At the DFT (r2SCAN) level, CaCu2Ga [P63/mmc] shows a magnetic moment of 0.00 μB per formula unit. According to DFT-PBEsol, NiO4Y2 [No. 139] has a magnetic moment per formula unit of 0.00 μB. According to r²SCAN+rVV10, CCa3N2Te2 [No. 12] has a net magnetic moment of 0.00 μB/formula unit. At the DFT (r2SCAN) level, P6Si7Zn3 [No. 217] shows a total magnetic moment per formula unit of 1.6 μB. At the DFT-PBE level, CoFe [Imma] shows a magnetic moment per formula unit of 3.73 μB. According to r²SCAN+rVV10, Ge2I6Pb [No. 162] has a total spin moment of 0.00 μB per formula unit. According to DFT (r2SCAN), Pd2PtAg [Cmmm] has a total spin moment of 0.00 μB per formula unit. At the DFT (r2SCAN) level, F8HfZr [No. 5] shows a net moment per formula unit of 0.00 μB.